Simulation summary

With r²SCAN, we obtain for Hf6PtAs2 in P-62m a field gradient Vzz (As) of -1.55 ×10²¹ V/m², a field gradient's asymmetry (As) of 0.00, a quadrupole coupling size (As) of 11.7 MHz and a highest NQR line (As) of 5.83 MHz.
Calculations on RbBiMgTe3 in P21/m with r²SCAN shifted to the HSE06 gap+SOC yield a refractive index at 589 nm (along b) of 2.78, a refractive index at 589 nm (at 18° from a) of 3.22 and a refractive index at 589 nm (at 35° from c) of 3.55.
Calculations on a neutral Ga vacancy in GaSiO3 in P-31m (Ga-rich) with r²SCAN yield a formation energy of 6.51 eV.
Calculations on orthorhombic SnSrBa in Pnma, No. 62 with r²SCAN yield an electron density of states mass of 0.28 m_e, an effective density of conduction states at 300 K of 3.7e+18 per cm³, a distance to the next conduction band of 0.59 eV, a hole mass of 0.28 m_e, a hole density of states mass of 0.53 m_e and an effective density of valence states at 300 K of 9.6e+18 per cm³.